* ordered Hf$_{0.5}$Zr$_{0.5}$O$_{2}$ (#7), F-for-O substitution paired with a Zr monovacancy (FO–VZr), an ordered alloy: PBE0 (remark: F_O–v_Zr can rearrange into a lower defect; v_Zr can rearrange into a lower defect) binding energy (positive if they attract) (F_O(+1) + v_Zr(-2) → F_O–v_Zr(-1)) 1.12 eV, binding energy (positive if they attract) (F_O(+1) + v_Zr(-4) → F_O–v_Zr(-3)) 1.59 eV
* Os2AsP3 (Pm): r²SCAN energy above hull 13 meV/atom, cohesive energy 5.39 eV/atom, density 9.89 g/cm³, formation energy with spin-orbit coupling -0.497 eV/atom